Computed values

crystal  space group  method  result
In2 P1 Pt8  P4/mmm, no. 123  r²SCAN  energy above hull (E_hull) 0.0 meV atom⁻¹; energy of cohesion 5.36 eV/atom; DOS at E_F 0.45 per eV per atom; γ_band 11.7 mJ/(mol K²); density ρ 17.28 g cm⁻³; heat of formation with spin-orbit effects included -0.445 eV/atom
C2 Fe1 Y2  C2/m, no. 12  PBEsol+DMFT  Sommerfeld coefficient γ 19.910 mJ/(mol K²)